Calculated properties

crystal & space group & case & functional & energy of formation [eV per atom] \\
\hline
Co₂Pt₃Ge₃ & No. 55 & no spin & r²SCAN & -0.1 \\
Cr₂As & No. 129 & - & r²SCAN & -0.2 \\
Ac₂RuO₆H & No. 14 & - & r²SCAN & -2.4 \\
Sr2ZrIrO6 & P21/c & - & r²SCAN & -2.7 \\